Calculations on WNbLiO6 (R3, #146) with DFT-r2SCAN yield an ion-clamped dielectric constant (r²SCAN) of 5.21.